MnLiI₃ (C2/m) by r2SCAN+U+rVV10 -> valence-band density-of-states effective mass 4.0 mₑ, valence-band effective DOS at 300 K 2e+20 cm^-3, E(VB) − E(VB−1) in the spin channel of the valence-band maximum 0.00 eV
Ga₂Zr₂La (I4/mmm) by PET-OMat-S (machine-learned potential) -> C44 41.73 GPa, Poisson's ratio (Hill) 0.339, aggregate compressional wave velocity V_P 4.038 km s⁻¹, polycrystalline transverse sound velocity 1.993 km s⁻¹, θ_D from the mean sound velocity 231.5 K
Ba₃SrS₄ (P4/mmm) by r²SCAN (remark: without LO-TO splitting) -> highest Γ-point phonon frequency 249 cm^-1
CsI₄ (P2₁/c) by r2SCAN+rVV10 -> average QTAIM charge of Cs 0.83 e, average QTAIM charge of I -0.21 e